| formula | symmetry | functional | remark | result |
|---|---|---|---|---|
| AgAlCs2Sb2 | Ibam | r2SCAN+rVV10 | - | volume of the conventional unit cell 805.4 Å³; number of formula units Z 4; volume per atom 33.56 Å³ |
| MnCoNi2 | Pmmm | DFT-PBEsol | - | unit cell volume 42.61 Å³; number of formula units Z 1 |
| VF3 (vanadium trifluoride) | R-3c | r2SCAN+U | - | unit cell volume (hexagonal axes) 301.7 Å³; number of atoms in the cell 24 |
| S3TeW2 | P63/mmc | r2SCAN+rVV10 | - | unit-cell volume (24 atoms) 483.6 Å³ |
| fluorite-type scandium(II) hydride | - | PET-OMat-S (machine-learned potential) | - | cell volume V 109.3 Å³; number of atoms in the cell 12; volume per atom 9.112 Å³ |
| double perovskite Ba2InO6Sb | - | HISS+SOC | - | unit-cell volume (40 atoms) 556.3 Å³; volume per atom 13.91 Å³ |
| As2Ba2HgRu2 | Amm2 | r2SCAN+rVV10 | - | conventional cell volume (14 atoms) 364.4 Å³ |
| triclinic ruthenium tetraphosphide | - | DFT-r2SCAN | - | unit cell volume 234.1 Å³; number of atoms in the cell 15 |
| MnP5Si4 | P1 | DFT-r2SCAN | - | unit cell volume 323.8 Å³; number of atoms in the cell 20 |
| hexagonal GePd2 | P-62m | MS2 | - | unit cell volume 132.8 Å³; number of atoms in the cell 9; volume per atom 14.75 Å³ |
| CdF8SiZn | Cm | DFT-PBEsol | - | unit-cell volume 252.1 Å³; number of atoms in the cell 22 |
| O4SSr2W | P2/c | DFT-r2SCAN | - | cell volume V 623.0 Å³; number of atoms in the cell 32 |
| Th2TiN3 | Immm | DFT-r2SCAN | - | conventional cell volume (Z = 2) 181.3 Å³ |
| C2EuPrPt8 | P6/mmm | PBE+U | - | volume of the conventional unit cell 201.0 Å³; number of formula units Z 1 |
| Mo3S16Se8W5 | C2 | HSE06+D3 | - | unit cell volume 1386 Å³; number of atoms in the cell 64; volume per atom 21.65 Å³ |
| AlO4RbSi | Pna21 | DFT-r2SCAN | - | unit cell volume (28 atoms) 429.2 Å³; volume per atom 15.33 Å³ |
| Ga2InS3 | C2/m | PBEsol+D3(BJ) | - | cell volume 519.4 Å³; number of formula units Z 4 |
| Sb2O2Se | P21/m | r2SCAN+D4 | - | conventional cell volume (Z = 2) 230.5 Å³ |
| GeO4Si | Cmmm | rigid-ion Morse (force field) | - | unit cell volume 106.4 Å³; number of formula units Z 2; volume per atom 8.868 Å³ |
| CdCsLiTe2 | I-4m2 | PET-OMat-S (machine-learned potential) | - | unit cell volume (Z = 2) 353.0 Å³ |
| MgZn4Se3Te2 | R3m | PET-MAD-S 1.6 (machine-learned potential) | - | cell volume V (hexagonal axes) 774.3 Å³; number of atoms in the cell 30 |
| AlGaN3Y | Imm2 | DFT-PBE | - | unit-cell volume 134.3 Å³; number of formula units Z 2 |
| Au4PdY | F-43m | DFT-r2SCAN | - | volume of the unit cell (24 atoms) 457.9 Å³ |
| Br5LiNp | C2/c | r2SCAN+U | - | unit cell volume (28 atoms) 1016 Å³; volume per atom 36.27 Å³ |
| MgCu2GeTe4 | I-42m | MS2 | - | unit cell volume (Z = 2) 444.2 Å³; volume per atom 27.76 Å³ |
| Au2CdZn | P4/mmm | rMS-RPBEl | - | cell volume 68.77 Å³; number of formula units Z 1 |
| Cs8I5P | I-4 | r2SCAN+rVV10 | - | unit cell volume 1385 Å³; number of atoms in the cell 28 |
| Ag2Ta6TiV3 | I4mm | MACE-MPA-0 (machine-learned potential) | doubtful: it relaxed to a cell whose proportions differ from the given one's by over 8% | unit cell volume (24 atoms) 408.2 Å³; volume per atom 17.01 Å³ |
| K4NiPdTe4 | C2/m | DFT-HSE06 | - | unit cell volume 646.9 Å³; number of atoms in the cell 20 |
| AlGaIn6N8 | P3m1 | DFT-PBEsol | - | unit cell volume 227.4 Å³; number of formula units Z 1 |
| TmMn6Sn6 | P6/mmm | DFT-PBE | - | volume of the conventional unit cell (Z = 1) 229.7 Å³ |
| Br6CeCs2 | P-3m1 | DFT-HSE06 | - | cell volume (Z = 1) 361.3 Å³; volume per atom 40.15 Å³ |